B2 AlPt (Pm-3m) by DFT-PBE (remark: doubtful) -> average electron speed at the Fermi level 9.904 10⁵ m/s
ordered Cd$_{0.5}$Zn$_{0.5}$S (I$\bar{4}$2d) by r2SCAN+rVV10 -> modulus of rigidity 24 GPa, E 65 GPa